Simulation summary

crystal; symmetry; case; theory; energy relative to the unstrained cell [meV/atom]; mean in-plane stress, positive in tension [GPa]
AlGa4NP4; P1, No. 1; under biaxial strain of -2.4% in the (001) plane, other dimensions fixed; PET-OMAD-S (machine-learned potential); 15.16; -5.924
MgZn4Se4Te; Imm2, No. 44; biaxial ε∥ = -2.4%, (001) plane; PET-MAD-S 1.6+D3(BJ) (machine-learned potential); 6.370; -1.827
Ruddlesden-Popper Ba2SnO4; -; biaxial ε∥ = -1.6%, (001) plane; optB88-vdW; 5.073; -3.111
Li4RaSb2; R-3m, No. 166; biaxial ε∥ = -0.5%, (0001) plane; r²SCAN; 0.322; -0.403